UNiGe in #62; DFT (r2SCAN); U 6d PDOS at EF (states/eV/U atom): 0.33; U 5f PDOS at EF (states/eV/U atom): 1.27; Ni 3d PDOS at EF (states/eV/Ni atom): 0.28; Ge 4s PDOS at EF (states/eV/Ge atom): 0.004; Ge 4p PDOS at EF (states/eV/Ge atom): 0.085
Ag6Zn3Al2 in R-3m; DFT (r2SCAN); Ag 4d PDOS at EF (states/eV/Ag atom): 0.048; Zn 3d PDOS at EF (states/eV/Zn atom): 0.005; Al 3p PDOS at EF (states/eV/Al atom): 0.41
TiGaAl in #141; DFT (r2SCAN); Ti 3d PDOS at EF (states/eV/Ti atom): 0.65; Ga 4s PDOS at EF (states/eV/Ga atom): 0.006; Ga 4p PDOS at EF (states/eV/Ga atom): 0.077; Al 3p PDOS at EF (states/eV/Al atom): 0.087
CaPd8Cu4 in #139; DFT (r2SCAN); Ca 3d PDOS at EF (states/eV/Ca atom): 0.11; Pd 4d PDOS at EF (states/eV/Pd atom): 0.78; Cu 3d PDOS at EF (states/eV/Cu atom): 0.21
InNb4S8 in #216; DFT (r2SCAN); In 5s PDOS at EF (states/eV/In atom): 0.007; In 5p PDOS at EF (states/eV/In atom): 0.10; Nb 4d PDOS at EF (states/eV/Nb atom): 1.44; S 3p PDOS at EF (states/eV/S atom): 0.10
CaRh2Si in #194; DFT (r2SCAN); Ca 3d PDOS at EF (states/eV/Ca atom): 0.22; Rh 4d PDOS at EF (states/eV/Rh atom): 0.47; Si 3p PDOS at EF (states/eV/Si atom): 0.42
NiCoSe4 in #12; r2SCAN+rVV10; Ni 3d PDOS at EF (states/eV/Ni atom): 0.17; Co 3d PDOS at EF (states/eV/Co atom): 0.40; Se 4p PDOS at EF (states/eV/Se atom): 0.35
Ta2Nb2Rh in #139; DFT (r2SCAN); Ta 5d PDOS at EF (states/eV/Ta atom): 0.51; Nb 4d PDOS at EF (states/eV/Nb atom): 0.57; Rh 4d PDOS at EF (states/eV/Rh atom): 0.42
Ca2PdPt4Sb3 in #115; DFT (r2SCAN); Ca 3d PDOS at EF (states/eV/Ca atom): 0.27; Pd 4d PDOS at EF (states/eV/Pd atom): 0.44; Pt 5d PDOS at EF (states/eV/Pt atom): 0.38; Sb 5s PDOS at EF (states/eV/Sb atom): 0.040; Sb 5p PDOS at EF (states/eV/Sb atom): 0.49
La4Sb3Te in #139; r2SCAN+rVV10; La 5d PDOS at EF (states/eV/La atom): 0.42; La 4f PDOS at EF (states/eV/La atom): 0.065; Sb 5s PDOS at EF (states/eV/Sb atom): 0.001; Sb 5p PDOS at EF (states/eV/Sb atom): 0.074; Te 5s PDOS at EF (states/eV/Te atom): 0.001; Te 5p PDOS at EF (states/eV/Te atom): 0.038
La2Pd3CuAs4 in #115; DFT (r2SCAN); La 5d PDOS at EF (states/eV/La atom): 0.30; La 4f PDOS at EF (states/eV/La atom): 0.094; Pd 4d PDOS at EF (states/eV/Pd atom): 0.24; Cu 3d PDOS at EF (states/eV/Cu atom): 0.11; As 4s PDOS at EF (states/eV/As atom): 0.027; As 4p PDOS at EF (states/eV/As atom): 0.29
MnCr2Te4 in #227; r2SCAN+rVV10; Mn 3d PDOS at EF (states/eV/Mn atom): 0.013; Cr 3d PDOS at EF (states/eV/Cr atom): 0.10; Te 5s PDOS at EF (states/eV/Te atom): 0.008; Te 5p PDOS at EF (states/eV/Te atom): 0.057
BaCaBi in #129; r2SCAN+rVV10; Ba 5d PDOS at EF (states/eV/Ba atom): 0.65; Ca 3d PDOS at EF (states/eV/Ca atom): 0.12; Bi 6s PDOS at EF (states/eV/Bi atom): 0.010; Bi 6p PDOS at EF (states/eV/Bi atom): 0.087
CePu2O4 in #227; r2SCAN+U; Ce 5d PDOS at EF (states/eV/Ce atom): 0.28; Ce 4f PDOS at EF (states/eV/Ce atom): 0.44; Pu 6d PDOS at EF (states/eV/Pu atom): 0.33; Pu 5f PDOS at EF (states/eV/Pu atom): 0.85; O 2p PDOS at EF (states/eV/O atom): 0.023
NaCuCo2F8 in #65; r2SCAN+U; Cu 3d PDOS at EF (states/eV/Cu atom): 1.01; Co 3d PDOS at EF (states/eV/Co atom): 1.94; F 2p PDOS at EF (states/eV/F atom): 0.18
Chevrel phase LiMo6Se8; DFT (r2SCAN); Mo 4d PDOS at EF (states/eV/Mo atom): 0.98; Se 4p PDOS at EF (states/eV/Se atom): 0.41
Sr2Mg3Si4 in #12; DFT (r2SCAN); Sr 4d PDOS at EF (states/eV/Sr atom): 0.47; Si 3p PDOS at EF (states/eV/Si atom): 0.18
WNiPd4 in #15; DFT (r2SCAN); W 5d PDOS at EF (states/eV/W atom): 1.33; Ni 3d PDOS at EF (states/eV/Ni atom): 1.40; Pd 4d PDOS at EF (states/eV/Pd atom): 0.40
La2YIr in #62; DFT (r2SCAN); La 5d PDOS at EF (states/eV/La atom): 0.90; La 4f PDOS at EF (states/eV/La atom): 0.084; Y 4d PDOS at EF (states/eV/Y atom): 0.83; Ir 5d PDOS at EF (states/eV/Ir atom): 0.23
L12 Sc3In; DFT (r2SCAN); Sc 3d PDOS at EF (states/eV/Sc atom): 0.67; In 5s PDOS at EF (states/eV/In atom): 0.003; In 5p PDOS at EF (states/eV/In atom): 0.15
Mg3Pt4In in #139; DFT (r2SCAN); Pt 5d PDOS at EF (states/eV/Pt atom): 0.12; In 5s PDOS at EF (states/eV/In atom): 0.058; In 5p PDOS at EF (states/eV/In atom): 0.35
MoNi12Zn3 in #123; DFT (r2SCAN); Mo 4d PDOS at EF (states/eV/Mo atom): 0.70; Ni 3d PDOS at EF (states/eV/Ni atom): 0.62; Zn 3d PDOS at EF (states/eV/Zn atom): 0.016
Y2Ni4RhSi3 in #115; DFT (r2SCAN); Y 4d PDOS at EF (states/eV/Y atom): 0.60; Ni 3d PDOS at EF (states/eV/Ni atom): 0.76; Rh 4d PDOS at EF (states/eV/Rh atom): 1.24; Si 3p PDOS at EF (states/eV/Si atom): 0.46
InZrS2 in #160; DFT (r2SCAN); In 5s PDOS at EF (states/eV/In atom): 0.084; In 5p PDOS at EF (states/eV/In atom): 0.68; Zr 4d PDOS at EF (states/eV/Zr atom): 0.87; S 3p PDOS at EF (states/eV/S atom): 0.11
La2Mn3Cu9P7 in #174; DFT (r2SCAN); La 5d PDOS at EF (states/eV/La atom): 0.086; La 4f PDOS at EF (states/eV/La atom): 0.025; Mn 3d PDOS at EF (states/eV/Mn atom): 0.11; Cu 3d PDOS at EF (states/eV/Cu atom): 0.030; P 3p PDOS at EF (states/eV/P atom): 0.079
NbRuPtGa in #119; DFT (r2SCAN); Nb 4d PDOS at EF (states/eV/Nb atom): 0.30; Ru 4d PDOS at EF (states/eV/Ru atom): 0.13; Pt 5d PDOS at EF (states/eV/Pt atom): 0.12; Ga 4s PDOS at EF (states/eV/Ga atom): 0.004; Ga 4p PDOS at EF (states/eV/Ga atom): 0.088
Cu4Au5Zn in #123; DFT (r2SCAN); Cu 3d PDOS at EF (states/eV/Cu atom): 0.10; Au 5d PDOS at EF (states/eV/Au atom): 0.080; Zn 3d PDOS at EF (states/eV/Zn atom): 0.006
Y6PtS5 in #12; DFT (r2SCAN); Y 4d PDOS at EF (states/eV/Y atom): 0.41; Pt 5d PDOS at EF (states/eV/Pt atom): 0.066; S 3p PDOS at EF (states/eV/S atom): 0.045
YCo4B4 in #137; DFT (r2SCAN); Y 4d PDOS at EF (states/eV/Y atom): 0.29; Co 3d PDOS at EF (states/eV/Co atom): 0.55; B 2p PDOS at EF (states/eV/B atom): 0.17
SmRe4Si2 in #136; DFT (r2SCAN); Sm 5d PDOS at EF (states/eV/Sm atom): 0.45; Re 5d PDOS at EF (states/eV/Re atom): 0.60; Si 3p PDOS at EF (states/eV/Si atom): 0.15
Sc4HfRu5 in P4/mmm; DFT (r2SCAN); Sc 3d PDOS at EF (states/eV/Sc atom): 0.40; Hf 5d PDOS at EF (states/eV/Hf atom): 0.39; Ru 4d PDOS at EF (states/eV/Ru atom): 0.52
Sc2Rh2GaAl3 in #8; DFT (r2SCAN); Sc 3d PDOS at EF (states/eV/Sc atom): 0.88; Rh 4d PDOS at EF (states/eV/Rh atom): 0.37; Ga 4s PDOS at EF (states/eV/Ga atom): 0.042; Ga 4p PDOS at EF (states/eV/Ga atom): 0.41; Al 3p PDOS at EF (states/eV/Al atom): 0.41